First-principles data

When C9H14N4O (P-1, No. 2) is calculated with r²SCAN+rVV10, the unit-cell volume (Z = 2) is 445.2 Å³. We ran r²SCAN+U on Cs2MnTeO6 (P-6m2, No. 187) and found that its unit-cell volume (20 atoms) is 373.8 Å³ and its volume per atom is 18.69 Å³. When the Y-Zn-Sn compound YZnSn2 (P4/nmm, No. 129) is calculated with MACE-MPA-0 (machine-learned potential), the unit-cell volume (Z = 2) is 188.1 Å³. When calcium arsenide (Ca5As3) (P63/mcm, No. 193) is calculated with r²SCAN+rVV10, the unit-cell volume (Z = 2) is 415.2 Å³. When the Ti-Mn-Ir-Zn compound TiMnIrZn (F-43m, No. 216) is calculated with MACE-MPA-0 (machine-learned potential), the unit-cell volume is 227.6 Å³ and the number of atoms in the cell is 16. We ran r2SCAN meta-GGA on scandium hafnium selenide (Sc2HfSe4) (C2/m, No. 12) and found that its unit-cell volume is 321.9 Å³, its number of atoms in the cell is 14 and its volume per atom is 22.99 Å³. When Janus SnSSe is calculated with r²SCAN+D3(BJ), the unit-cell volume is 73.64 Å³ and the number of formula units Z is 1. When lanthanum cobalt vanadium oxide (La2CoVO6) (P21/c, No. 14) is calculated with r2SCAN meta-GGA, the unit-cell volume (20 atoms) is 240.4 Å³.